[r2SCAN] CuInAl4S8 in R3m: magnetic moment = 0.00 μB/formula unit
[PBE] FeCo3Pd2 in P3m1, #156 (remark: another spin order may be lower): net magnetic moment per formula unit = 8.21 μB
[PBEsol] Er2PdGa3 in Cm (remark: 4f moments left out): total magnetic moment per formula unit = 0.00 μB
[r2SCAN] Ba3Hg4Pb7 in C2/m, #12: total spin moment = 0.00 μB per formula unit